Simulation summary

| compound | symmetry | method | remark | result |
|---|---|---|---|---|
| ZnAlPSe | R3m | r2SCAN meta-GGA | - | 11 component of the elastic stiffness tensor in Voigt notation 140 GPa; 12 component of the elastic stiffness tensor in Voigt notation 49.7 GPa; 13 component of the elastic stiffness tensor in Voigt notation 41.1 GPa; 33 component of the elastic stiffness tensor in Voigt notation 151 GPa; 44 component of the elastic stiffness tensor in Voigt notation 35.7 GPa; 14 component of the elastic stiffness tensor in Voigt notation -12.8 GPa |
| BaBiAsO6 | P312 | r2SCAN meta-GGA | - | 11 component of the elastic stiffness tensor in Voigt notation 199 GPa; 12 component of the elastic stiffness tensor in Voigt notation 101 GPa; 13 component of the elastic stiffness tensor in Voigt notation 50.0 GPa; 33 component of the elastic stiffness tensor in Voigt notation 112 GPa; 44 component of the elastic stiffness tensor in Voigt notation 34.5 GPa; 15 component of the elastic stiffness tensor in Voigt notation -16.0 GPa |
| AuGaTe3 | P-1 | r2SCAN+rVV10 | - | 45 component of the elastic stiffness tensor in Voigt notation 0.5 GPa; 46 component of the elastic stiffness tensor in Voigt notation -1.7 GPa; 56 component of the elastic stiffness tensor in Voigt notation 8.3 GPa |
| Y<sub>2</sub>Au<sub>4</sub>Zn<sub>3</sub>Al | P-4m2 | r2SCAN meta-GGA | elastically unstable | 11 component of the elastic stiffness tensor in Voigt notation 101 GPa; 12 component of the elastic stiffness tensor in Voigt notation 115 GPa; 13 component of the elastic stiffness tensor in Voigt notation 98.8 GPa; 33 component of the elastic stiffness tensor in Voigt notation 144 GPa; 44 component of the elastic stiffness tensor in Voigt notation 33.9 GPa; 66 component of the elastic stiffness tensor in Voigt notation 28.9 GPa |
| Ti<sub>2</sub>TaV<sub>2</sub>B<sub>6</sub> | Cmmm | r2SCAN meta-GGA | - | 44 component of the elastic stiffness tensor in Voigt notation 224 GPa; 55 component of the elastic stiffness tensor in Voigt notation 284 GPa; 66 component of the elastic stiffness tensor in Voigt notation 217 GPa |
| RbCuO | I4/mmm | r2SCAN meta-GGA | - | 11 component of the elastic stiffness tensor in Voigt notation 52.3 GPa; 12 component of the elastic stiffness tensor in Voigt notation 23.5 GPa; 13 component of the elastic stiffness tensor in Voigt notation 16.8 GPa; 33 component of the elastic stiffness tensor in Voigt notation 58.8 GPa; 44 component of the elastic stiffness tensor in Voigt notation 6.9 GPa; 66 component of the elastic stiffness tensor in Voigt notation 19.0 GPa |
| RbZn2(BO3)Cl2 | R32 | r2SCAN meta-GGA | - | 11 component of the elastic stiffness tensor in Voigt notation 94.3 GPa; 12 component of the elastic stiffness tensor in Voigt notation 39.1 GPa; 13 component of the elastic stiffness tensor in Voigt notation 20.7 GPa; 33 component of the elastic stiffness tensor in Voigt notation 28.8 GPa; 44 component of the elastic stiffness tensor in Voigt notation 7.0 GPa; 14 component of the elastic stiffness tensor in Voigt notation 3.9 GPa |
| Re3Se4Cl | P-1 | r2SCAN+rVV10 | - | 24 component of the elastic stiffness tensor in Voigt notation -0.8 GPa; 25 component of the elastic stiffness tensor in Voigt notation -0.2 GPa; 26 component of the elastic stiffness tensor in Voigt notation 0.5 GPa; 34 component of the elastic stiffness tensor in Voigt notation 5.5 GPa; 35 component of the elastic stiffness tensor in Voigt notation 3.2 GPa; 36 component of the elastic stiffness tensor in Voigt notation -4.4 GPa |